compound & space group & case & method & result \\
\hline
I$\bar{4}$2d AgInTe$_2$(001)/I4/mmm SnF$_4$(001) heterojunction & - & - & r²SCAN+rVV10 with HSE06 band edges & ΔE$_v$ (AgInTe$_2$ relative to SnF$_4$) 5.39 eV; ΔE$_c$ (AgInTe$_2$ relative to SnF$_4$) 0.64 eV \\
Pu2 Rb1 S6 & Immm & - & r²SCAN+rVV10 & formation energy relative to the convex hull 0.0 meV atom⁻¹; atomization energy per atom 4.54 eV/atom; mass density 5.64 g cm⁻³; ΔE$_f$ with SOC -1.578 eV/atom \\
B-V$_2$O$_5$ & C2/c & - & r²SCAN+U+rVV10 & elastic shear modulus 71 GPa; modulus of elasticity in tension 184 GPa \\
Nb3 Ru4 Zn1 & I4/mmm & ruthenium-99 Mössbauer spectra & DFT (r2SCAN) & isomer shift (IS) at the Ru site relative to Ru metal -0.12 mm/s; signed quadrupole coupling constant (QCC) of Ru 0.12 mm/s; zz component of the Ru electric-field-gradient tensor in its principal axis system 1.56 ×10²¹ V/m²; ruthenium electric field gradient (EFG) asymmetry parameter 0.25 \\
Pt3 S1 Se3 Te2 & Cm & -1% biaxial strain in the (001) plane & DFT-PBEsol & atomic volume 20.9 Å3/atom \\
H2 O8 S2 Zn1 & P2$_1$/c & - & DFT (r2SCAN) & single-crystal elastic constant C11 75.9 GPa; single-crystal elastic constant C12 41.1 GPa; single-crystal elastic constant C13 15.6 GPa; single-crystal elastic constant C22 112 GPa; single-crystal elastic constant C23 29.2 GPa; single-crystal elastic constant C33 43.4 GPa \\
ZnInGaSe3S & P1 & - & r²SCAN and r²SCAN+rVV10 & highest polar LO phonon frequency 352 1/cm \\
In1 Pd1 Pt2 & I$\bar{4}$m2 & - & DFT (r2SCAN) & atomic volume 16.2 Å3/atom \\
Sr5AgZn4 & P4/mmm & (101) surface, 3.7 Å film & DFT-PBEsol & specific surface energy 0.73 J/m^2 \\
Ag2CdGeTe2Se2 & C2 & Sb on Ge's site & r²SCAN+rVV10 with HSE06 band edges & no. of unpaired e⁻ (charge +1) 0.00; no. of unpaired e⁻ (charge 0) 1 \\
NiAs-type NiS & - & lithium in an interstitial position (Li$_{i}$) & DFT (r2SCAN) & Δμ$_{tot}$ of the cell upon incorporation of a single Li atom 1 μB \\
ZnPbAs2 & I-42d & at 2 GPa & hybrid DFT (HSE06) & theoretical bandgap energy 0.00 eV \\